| crystal | symmetry | system | functional | result |
|---|---|---|---|---|
| tetragonal CuMnCrO4 | No. 91 | - | r2SCAN+U | net moment 0.86 μB/atom |
| trirutile zinc tantalate | - | Ta 4f photoelectron line, reference: tantalum, in space group 229 | r2SCAN meta-GGA | binding energy from the valence band top 23.85 eV; binding energy shift 2.25 eV; initial state part of the shift 0.54 eV; screening part of the shift 1.71 eV |